First-principles data

crystal, symmetry, method, 50 K vibrational entropy [J/(mol K)], 100 K vibrational entropy [J/(mol K)], 200 K vibrational entropy [J/(mol K)], 298 K vibrational entropy [J/(mol K)], 600 K vibrational entropy [J/(mol K)], 1000 K vibrational entropy [J/(mol K)], experiment
monoclinic GaS, "C2/m, no. 12", r2SCAN+rVV10, 5.8, 17.8, 40.4, 57.4, 90.4, 115.4, GaS (P63/mmc): standard entropy = 13.8 cal/(mol K) (298 K)
IrSe2F, R3m, r2SCAN+rVV10, 14.4, 42.4, 91.2, 126.0, 192.0, 242.0, -
monoclinic PdGeS3, "C2/m, no. 12", r2SCAN+rVV10, 15.5, 45.0, 99.0, 140.0, 221.5, 283.5, -
rhombohedral CaBiF6, "R-3, no. 148", r²SCAN, 37.6, 95.2, 188.0, 255.2, 385.6, 485.6, -
anticotunnite Cs2S, -, r2SCAN+rVV10, 39.3, 78.9, 126.6, 155.4, 207.3, 245.4, -
orthorhombic K2AlF5·H2O, "Cmcm, no. 63", r²SCAN, 29, 81, 177, 252, 407, 532, -
orthorhombic K3Y(BO3)2, "Pnnm, no. 58", r²SCAN, 26, 84, 190, 269, 438, 578, -
trigonal RbGeIO6, "P312, no. 149", r²SCAN, 19.8, 54.0, 119.7, 177.3, 307.8, 415.8, -
BaGe4O9, P321, r²SCAN, 21, 71, 175, 265, 465, 631, -
trigonal Mg2Al2Te2Se3, "P-3m1, no. 164", r2SCAN+rVV10, 42.3, 116.1, 231.3, 311.4, 461.7, 575.1, -
orthorhombic CaZrS3, "Pnma, no. 62", r²SCAN, 9.5, 38.0, 97.0, 140.0, 223.0, 285.5, -
ZnGeAsP, I212121, r²SCAN, 11.6, 37.2, 84.0, 118.4, 184.4, 234.4, -
monoclinic Nd2MgSnO6, "P21/c, no. 14", r²SCAN, 13, 50, 132, 204, 357, 479, -
Sr8RhSi2O14, C2, r²SCAN, 52, 178, 408, 590, 968, 1272, -
monoclinic Bi2NiMnO6, "C2/c, no. 15", r2SCAN+U, 22, 65, 152, 225, 379, 502, -
fibrous red P, "P-1, no. 2", r2SCAN+rVV10, 2.3, 6.4, 15.3, 22.9, 38.6, 50.9, "P (white, cubic, I-43m): standard entropy = 41.09 J/(mol K) (298 K)"
orthorhombic CsAuTe, "Pmma, no. 51", r2SCAN+rVV10, 47.7, 89.4, 138.0, 167.1, 219.0, 257.1, -
tetragonal SbBO4, "I41/amd, no. 141", r²SCAN, 1.8, 11.4, 40.8, 71.4, 149.4, 218.4, -
monoclinic IrSiTe, "P21/c, no. 14", r²SCAN, 6.3, 25.2, 60.0, 85.8, 135.0, 172.5, -
tetragonal Fe4OF6, "P42/nmc, no. 137", r2SCAN+U, 16, 68, 179, 268, 444, 582, -
cubic Ni20Ga3B6, "Fm-3m, no. 225", r²SCAN, 35, 165, 455, 684, 1146, 1505, -
rhombohedral CaMoF6, "R-3, no. 148", r2SCAN+U, 30.4, 79.2, 164.8, 228.8, 356.8, 456.0, -
B2 TiRu, "Pm-3m, no. 221", r²SCAN, 1.8, 11.6, 34.4, 51.6, 84.8, 109.8, -
trigonal GeAsTe3, "P-31m, no. 162", r2SCAN+rVV10, 44.5, 101.5, 177.0, 224.0, 310.0, 373.0, -